{"compound": "Pt3W", "space_group": "P6_3/mmc, No. 194", "method": "r2SCAN, quasi-harmonic to first order, at constant pressure, with the electrons' part, if any", "heat capacity at constant pressure at room temperature (r2SCAN) [J/(mol K)]": 100.0}
{"compound": "MnNi3Al2", "space_group": "P-3m1", "method": "DFT (r2SCAN)", "E_hull [meV atom⁻¹]": 10, "E_coh [eV atom⁻¹]": 4.61, "Fermi-level density of states [per eV per atom]": 0.53, "unrenormalized Sommerfeld coefficient γ0 [mJ/(mol K²)]": 7.44, "density [g/cm³]": 6.64}
{"compound": "Nb2Ba4TeO12", "space_group": "R3m, No. 160", "method": "DFT (r2SCAN)", "Cv(50 K) [J/(mol K)]": 82, "Cv(100 K) [J/(mol K)]": 190, "Cv(200 K) [J/(mol K)]": 317, "Cv(298 K) [J/(mol K)]": 380, "Cv(600 K) [J/(mol K)]": 445, "Cv(1000 K) [J/(mol K)]": 462}
{"compound": "BaCa2MgSi2O8", "space_group": "P-3", "method": "r2SCAN, quasi-harmonic to first order, at constant pressure, with the electrons' part, if any", "heat capacity at constant pressure at room temperature (r2SCAN) [J/(mol K)]": 256}
{"compound": "Mg2Rh9Zn", "space_group": "P4/mmm", "method": "DFT (r2SCAN)", "E_hull [meV atom⁻¹]": 85, "E_coh [eV atom⁻¹]": 4.66, "Fermi-level density of states [per eV per atom]": 1.11, "unrenormalized Sommerfeld coefficient γ0 [mJ/(mol K²)]": 31.3, "density [g/cm³]": 10.27}
{"compound": "Mg2SbSe", "space_group": "R-3m", "method": "DFT (r2SCAN)", "E_hull [meV atom⁻¹]": 109, "E_coh [eV atom⁻¹]": 2.97, "Fermi-level density of states [per eV per atom]": 0.26, "unrenormalized Sommerfeld coefficient γ0 [mJ/(mol K²)]": 2.44, "density [g/cm³]": 4.53, "formation energy with SOC [eV atom⁻¹]": -0.843}
{"compound": "Ag5SbTe6", "space_group": "C2/m, No. 12", "method": "r2SCAN+rVV10", "E_hull [meV atom⁻¹]": 25, "E_coh [eV atom⁻¹]": 2.86, "Fermi-level density of states [per eV per atom]": 0.50, "unrenormalized Sommerfeld coefficient γ0 [mJ/(mol K²)]": 14.0, "density [g/cm³]": 7.79, "formation energy with SOC [eV atom⁻¹]": -0.052}
{"compound": "Ca3Cu6Ga2", "space_group": "Im-3m", "method": "DFT (r2SCAN)", "E_hull [meV atom⁻¹]": 54, "E_coh [eV atom⁻¹]": 3.42, "Fermi-level density of states [per eV per atom]": 0.57, "unrenormalized Sommerfeld coefficient γ0 [mJ/(mol K²)]": 14.9, "density [g/cm³]": 5.53}
{"compound": "Al3CaGe", "space_group": "I4mm, No. 107", "method": "DFT (r2SCAN)", "E_hull [meV atom⁻¹]": 90, "E_coh [eV atom⁻¹]": 3.61, "Fermi-level density of states [per eV per atom]": 0.50, "unrenormalized Sommerfeld coefficient γ0 [mJ/(mol K²)]": 5.85, "density [g/cm³]": 3.14}
{"compound": "GaPt2Te3", "space_group": "P-3m1, No. 164", "method": "r2SCAN+rVV10", "E_hull [meV atom⁻¹]": 78, "E_coh [eV atom⁻¹]": 4.23, "Fermi-level density of states [per eV per atom]": 0.21, "unrenormalized Sommerfeld coefficient γ0 [mJ/(mol K²)]": 3.00, "density [g/cm³]": 9.74, "formation energy with SOC [eV atom⁻¹]": -0.399}
{"compound": "MoRaO3", "space_group": "P4/mmm, No. 123", "method": "r2SCAN+U", "E_hull [meV atom⁻¹]": 15, "Fermi-level density of states [per eV per atom]": 0.15, "unrenormalized Sommerfeld coefficient γ0 [mJ/(mol K²)]": 1.75, "density [g/cm³]": 8.75, "formation energy with SOC [eV atom⁻¹]": -2.516}
{"compound": "Zn4Ba3", "space_group": "Cmcm, No. 63", "method": "DFT (r2SCAN)", "E_hull [meV atom⁻¹]": 36, "E_coh [eV atom⁻¹]": 1.89, "Fermi-level density of states [per eV per atom]": 0.70, "unrenormalized Sommerfeld coefficient γ0 [mJ/(mol K²)]": 11.48, "density [g/cm³]": 5.17}